Computed values

DFT (PBEsol) gives Al1 La1 O6 Sc2 (Pmn2_1, No. 31) a volume of the conventional unit cell (20 atoms) of 236.3 Å³.
DFT (PBE) gives Cu2FeS4 (P-42m) a unit cell volume of 160.4 Å³, a number of atoms in the cell of 7 and a volume per atom of 22.92 Å³.
hybrid DFT (HSE06) predicts that TaV2 (I4/mmm) has a unit-cell volume of 88.67 Å³, a number of atoms in the cell of 6 and a volume per atom of 14.78 Å³.
DFT (PBEsol) predicts that YGaN2 (P-4m2) has a unit cell volume (Z = 1) of 57.74 Å³.
SevenNet-0 (machine-learned potential) gives Bi1 O4 Ta1 (P-4m2, No. 115) a cell volume (Z = 1) of 75.86 Å³.
DFT (r2SCAN) gives As1 Cs4 Mg1 P1 (R3m, No. 160) a cell volume V (hexagonal axes, Z = 3) of 1003 Å³ and a volume per atom of 47.78 Å³.
r2SCAN+D3(BJ) gives AsP3 (P-1) a unit-cell volume of 163.9 Å³ and a number of formula units Z of 2.
DFT (r2SCAN) predicts that TaMo4C5 (P63/mmc) has a unit cell volume (20 atoms) of 210.2 Å³.